First-principles data

L10 FePd [P4/mmm]; r²SCAN with spin-orbit coupling in second variation; orbital moment of the most magnetic atom in r2SCAN: 0.055 μB